DFT results

We ran r²SCAN on SrCu5 in Cmcm and found that its volume of the unit cell is 388.6 Å³ and its number of formula units Z is 4. When Ca₃RhSn₃ intermetallic in C2/m, No. 12 is calculated with r²SCAN, the volume of the unit cell is 749.9 Å³, the number of atoms in the cell is 28 and the volume per atom is 26.78 Å³.